| Compound | Symmetry | Case | Functional | Remark | Result |
|---|---|---|---|---|---|
| LaCoF5 | C2/c | - | r2SCAN+U and HSE06 | - | highest LO frequency of the IR-active modes 591 cm⁻¹ |
| TiSnS2Se2 | P-3m1 | - | r2SCAN+rVV10 | - | average volume per atom 22.9 A^3/atom |
| tolovkite (IrSbS) | P2_13 | - | HSE06 | - | high-frequency dielectric constant 13.2; optical refractive index 3.64; birefringence Δn 0.000; below-gap reflectance 0.324; electronic dipole polarizability 10.7 Å³ per formula unit |
| Bi6SnO12 (bismuth tin oxide) | R-3 | - | r2SCAN | - | mean atoms-in-molecules (AIM) basin volume for Bi 17.6 Å³; mean atoms-in-molecules (AIM) basin volume for Sn 10.2 Å³; mean atoms-in-molecules (AIM) basin volume for O 14.3 Å³ |
| La2MnPt4Sb3 | P-4m2 | - | r2SCAN | - | computed bandgap 0.00 eV |
| Mg-Au-Ga compound Mg6AuGa | I4/mmm | - | OFR2 | - | density of electronic states g(E) within roughly 0.2 eV on either side of the Fermi level 0.338 states/eV per atom |
| Cs2BeP2Se6 | C2/c | - | r2SCAN+rVV10 | - | average volume per atom 28.9 A^3/atom |
| alpha-aluminium oxide | R-3c | complex of a C-on-Al substitution and a Cl-on-O substitution | HSE06 | C_Al–Cl_O(-3) has rearranged away from the named sites; C_Al–Cl_O can rearrange into a lower defect; the host may rearrange around C_Al(-3) | complex binding energy (C_Al^{3-} + Cl_O^{+} + e⁻ -> (C_Al–Cl_O)^{3-}, positive if bound) 5.02 eV |
| Ru-Ni compound Ru2Ni | I4/mmm | - | HSE06 | - | density of electronic states g(E) within roughly 0.2 eV on either side of the Fermi level 0.897 states/eV per atom; Fermi velocity averaged over the Fermi surface 4.750 10⁵ m/s |
| tetragonal double perovskite Sr2CdWO6 | I4/m | (001) surface, ending in CdWO4 over O, from the bulk band edges | HSE06 | - | valence band maximum below the vacuum level 6.59 eV |
| La4Bi2O9 (lanthanum bismuth oxide) | P1 | Cl-on-O substitution, 1a site at (0.17, 0.6, 0.58) | r2SCAN with HSE06 band edges | - | FWHM at 300 K of the luminescence from hole capture by a centre of charge -1 0.50 eV |
| Mn-Fe-Co compound MnFeCo2 | I-4m2 | neutral Fe on the Mn site, 32-atom host supercell | PBEsol | doubtful | density of electronic states g(E) within roughly 0.4 eV on either side of the Fermi level 1.221 states/eV per atom; spin polarization near the Fermi level -18.02 %; net spin magnetisation per cell 16.45 Bohr magnetons; highest spin magnetic moment among all atomic sites 2.285 Bohr magnetons |
| CaRu2Sb2 (calcium ruthenium antimonide) | I4/mmm | - | HSE06 | - | computed bandgap 0.00 eV |
| (101)-oriented MgAl2SiN4 surface | I-42m | terminated by half a plane of Mg over N, from the bulk band edges | r2SCAN | - | surface electron affinity χ 1.88 eV |
| W3TaGeSi7 | P4mm | - | PET-MAD-S 1.6 (machine-learned potential) | - | bulk modulus B 189 GPa |
| Ti-Fe-Ga compound Ti3Fe2Ga3 | P-62m | - | r2SCAN | - | ħω_p 3.55 eV; root-mean-square Fermi velocity 3.40 ×10⁵ m/s; bulk resistivity × electron mean free path 14.5 ×10⁻¹⁶ Ω m²; lowest Drude plasma frequency 2.63 eV; Drude plasma energy (maximum over directions) 4.88 eV; ρλ product along the best axis 8.26 ×10⁻¹⁶ Ω m² |